We ran DFT (PBEsol) on CdGeP2 (space group P-4m2) (on the lattice of ZnGeP2) and found that its density of states N(E) averaged over approximately EF ± 0.2 eV is 0.036 states/eV per atom.

We ran hybrid DFT (HSE06) on AgGa (space group P-6m2) and found that its density of states N(E) averaged over approximately EF ± 0.2 eV is 0.207 states/eV per atom and its ⟨vF⟩ is 13.61 10⁵ m/s.

When Sc₂Ni₂Ge (space group Immm) (under biaxial strain of +3% in the (010) plane, other dimensions fixed) is calculated with r2SCAN+rVV10, the density of states N(E) averaged over approximately EF ± 0.2 eV is 0.674 states/eV per atom, the energy relative to the unstrained structure is 23.77 meV atom⁻¹ and the ⟨σ∥⟩ (tension positive) is 7.665 GPa.

When ReIr₅ (space group Cmmm) (under biaxial strain of +3% in the (001) plane, other dimensions fixed) is calculated with DFT-LDA, the density of states N(E) averaged over approximately EF ± 0.2 eV is 0.841 states/eV per atom, the energy relative to the unstrained structure is 64.52 meV atom⁻¹ and the ⟨σ∥⟩ (tension positive) is 23.03 GPa.